F in an interstitial site at the interface between NiGe(101) and the Ge(111) substrate, areal density 0.9 × 10¹⁴ cm⁻² by DFT (r2SCAN) (remark: another sort of site lies lower; the Fermi level reaches a band edge; an idealized interface; this method failed its lab check) -> ΔSBH for electrons (doped − undoped) 0.08 eV